DFT results

compound  symmetry  system  theory  remark  result
TlNb3O8  P21/m  -  r2SCAN+rVV10  -  crystal density 5.36 g/cc; cohesion energy 6.47 eV atom⁻¹
Ba2YAlSe5  P-1  K_{Ba}, Wyckoff 2i, at 0.13 0.48 0.29 in direct coordinates  r2SCAN+rVV10 with HSE06 band edges  further charges may be stable  zero-phonon transition energy for electron capture by the q = 0 defect 2.11 eV; reorganisation energy λ for electron capture by a centre of charge 0 0.61 eV; avg. phonon energy (e⁻ capture at q = 0) 23 meV; Huang–Rhys factor (lower bound) for electron capture in the 0 charge state 26.3; classical barrier height Eb for radiationless electron capture at defect charge 0 0.94 eV; PL peak position for radiative electron capture by the 0 charge state 1.51 eV
VPt3S2Se6  Pm  nanosheet, 1-layer slab  r2SCAN+D3(BJ)  -  largest single-site spin moment (m_max) 1.377 μB
VZnGa2  I-4m2  -  r2SCAN meta-GGA  -  V magnetic moment 1.05 μB
ordered CaMg0.5Zn3.5  P-4m2  -  r2SCAN meta-GGA  -  partial DOS of Ca 3d states at EF per eV and Ca atom 0.68; partial DOS of Zn 3d states at EF per eV and Zn atom 0.007
HgI3  C2  -  r2SCAN+rVV10  -  minimum mercury–iodine bond distance d_min 2.82 Å; I–I nearest-neighbor distance 2.93 Å
PrB2C2  P4/mbm  -  r2SCAN meta-GGA  -  minimum boron–carbon bond distance d_min 1.53 Å; minimum praseodymium–carbon bond distance d_min 2.81 Å
Cs2LiScCl6  R-3m  holes  r2SCAN with spin–orbit coupling  -  highest power factor normalised by the relaxation time at room temperature 7.7 ×10¹⁰ W/(m K² s); highest power factor normalised by the relaxation time at 600 K 16 ×10¹⁰ W/(m K² s); highest power factor normalised by the relaxation time at 900 K 20 ×10¹⁰ W/(m K² s)
Ca4ScZn5  P4/mmm  -  r2SCAN meta-GGA  -  average Bader volume per Ca atom 15.3 Å³; average Bader volume per Sc atom 13.2 Å³; average Bader volume per Zn atom 31.2 Å³
Pd2AgAl  P4/mmm  -  r2SCAN meta-GGA  -  formation enthalpy -0.6 eV atom⁻¹
CuAl  Pm-3m  +2.4% biaxial strain parallel to (001), zero out-of-plane strain  HSE06 hybrid DFT  -  lowest Γ-point phonon frequency excluding acoustic modes (imaginary reported as negative) 215.8 cm^-1
CdO  Pm-3n  -  DFT (PBEsol)  -  lowest Γ-point phonon frequency excluding acoustic modes (imaginary reported as negative) 46.74 cm^-1; directionally averaged lattice thermal conductivity κL at room temperature 5.167 W/(m K); isotopically pure lattice thermal conductivity κ_pure at room temperature, averaged over x, y and z 5.251 W/(m K)
Sc5Ni  C2/m  -  r2SCAN meta-GGA  -  formation enthalpy -0.1 eV atom⁻¹
AgSbF6  R-3  -  r2SCAN meta-GGA  doubtful: it relaxed to a cell whose proportions differ from the given one's by over 8%  lowest Γ-point phonon frequency excluding acoustic modes (imaginary reported as negative) 75.80 cm^-1
Rb4YNp3Se8  R-3m  -  r2SCAN+rVV10  -  cohesion energy 4.61 eV atom⁻¹; crystal density 5.83 g/cc
RaV4O10  P-1  -  r2SCAN+U  -  volume 14 A^3/atom
AgCuHgSiS4  I-4  conduction electrons  HSE06 with spin–orbit coupling  -  highest power factor normalised by the relaxation time at room temperature 3.8 ×10¹⁰ W/(m K² s); highest power factor normalised by the relaxation time at 600 K 14 ×10¹⁰ W/(m K² s); highest power factor normalised by the relaxation time at 900 K 26 ×10¹⁰ W/(m K² s)
amorphous Ta58Ga42 oxide  -  -  r2SCAN+rVV10  a learned potential made the glass  mass per unit volume 6.711 g/cc; elastic modulus 94.414 GPa; average coordination number of the cations 5.182; avg. bond length 1.937 Å; ΔE_form -2.647 eV atom⁻¹
ordered MoS1.5Te0.5  P2/m  nanosheet, 1-layer slab  HSE06+D3  -  cleavage energy Ecl 0.4 J m⁻²
Nb2NiRuSn2  I-42d  -  r2SCAN meta-GGA  -  dE_g/dP -3.8 meV/GPa; computed volume deformation potential of the band gap aV 0.62 eV; computed direct-gap volume deformation potential aV 0.64 eV; bulk modulus (K) 163 GPa
BiCrGeO6  P4_2nm  -  r2SCAN+U  -  root-mean-square displacement of Bi along one axis at 298 K 0.053 Å; root-mean-square displacement of Cr along one axis at 298 K 0.054 Å; root-mean-square displacement of Ge along one axis at 298 K 0.055 Å; root-mean-square displacement of O along one axis at 298 K 0.073 Å
Na2LiZnCl5  Cmc21  -  r2SCAN meta-GGA  -  minimum zinc–chlorine bond distance d_min 2.22 Å; minimum lithium–chlorine bond distance d_min 2.37 Å; minimum sodium–chlorine bond distance d_min 2.78 Å
SrCoPoO5  C2/c  -  r2SCAN+U  -  effective mass of holes at 4° to the bc-plane normal 13 m0; effective mass of holes in the b direction 20 m0
YTc4P2  Cmmm  -  r2SCAN meta-GGA  -  net spin moment 0.0 μB/atom
ordered ZnTe0.75Se0.25  P-43m  Te_{i}  HSE06 hybrid DFT  -  (2+/+) defect level above the top of the valence band 0.07 eV; (2+/+) defect level below the bottom of the conduction band 2.01 eV
ordered RbI0.375Br0.125Cl0.5  R-3m  -  r2SCAN+rVV10  -  computed bandgap 4.4 eV
Y5CN4  R-3m  -  r2SCAN meta-GGA  -  ρ × λ (worst axis) 905 ×10⁻¹⁶ Ω m²
ordered Ga0.25Al0.75As  P-43m  conduction electrons  r2SCAN with spin–orbit coupling  -  S (900 K, doping 1e+18 cm⁻³) -504 uV/K; S (900 K, doping 1e+19 cm⁻³) -319 uV/K; S (900 K, doping 1e+20 cm⁻³) -192 uV/K
K5ScO4  Pmmn  -  r2SCAN meta-GGA  -  CBM effective mass 0.56 m0
SrAg2GaSi  I4mm  -  r2SCAN meta-GGA  -  formation enthalpy -0.3 eV atom⁻¹
VRhSn  F-43m  -  HSE06 hybrid DFT  -  computed bandgap 1.3 eV
tetragonal Ba2ZnN2(001)/monoclinic As2Se3(010) stack  -  -  r2SCAN+rVV10 with HSE06 band edges  -  valence band step from As2Se3 to Ba2ZnN2 1.07 eV; conduction band step from As2Se3 to Ba2ZnN2 0.29 eV